First-principles data

Compound  Space group  System  Method  Calculated band gap [eV]
K(H₃PO₄)(H₂PO₄)  P2₁/c  -  HSE06  7.53
Zn₂SeS  P4̄m2  superlattice, 2/2 stacking  HSE06  2.79
C28H34CuN4O6  P-1  -  HSE06  3.89
CaIn₅O₈  F4̄3m  at 10 GPa  MS-B86bl  0.00
SnF₃  Fm3̄m  -  HSE06  4.32
LiCu₂Si  Fm3̄m  -  HSE12s  0.00
zeolite ABW-type LiZnAsO₄·H₂O  -  -  HSE06  5.36
LaBiAl₂O₆  Imm2  -  DD-r²SCANH with spin-orbit coupling  4.87
Tl₂BiNpS₄  P2/m  -  HSE06  0.84
ZrMnPd₆  P4/mmm  -  LDA  0.00
C8H10P2  P21/c  at 1 GPa  LDA  3.21
Mg₂AgGaTe₄  I4̄2m  +4.5% [001] uniaxial strain  HISS  2.49
TiV₂O₇  Pa3̄  -  HSE06  3.43
Bi₂FeGaO₆  P1  -  HSE06  3.25
BaCu₂Sb₂  P4/nmm  -  r2SCAN  0.00
Hf₁₅SiO₃₂  P1  -  HSE06  5.80